Computed values

r2SCAN meta-GGA gives orthorhombic La3Pd2In9 [Immm] a CIELAB lightness of 80, a CIE a* of 3, a CIE 1976 b* coordinate of 3 and a C* value in CIELAB color space of 4.

r2SCAN meta-GGA predicts that rhombohedral CaMgAu2 [R-3m] has a CIELAB lightness of 86, a CIE a* of -5, a CIE 1976 b* coordinate of 3 and a C* value in CIELAB color space of 6.

r2SCAN meta-GGA predicts that tetragonal MnFe3 [I4/mmm] has a CIELAB lightness of 74, a CIE a* of 1, a CIE 1976 b* coordinate of 1 and a C* value in CIELAB color space of 1.

r2SCAN meta-GGA predicts that orthorhombic Ti2Ta2NbB6 [Cmmm] has a CIELAB lightness of 75, a CIE a* of 2, a CIE 1976 b* coordinate of 4 and a C* value in CIELAB color space of 4.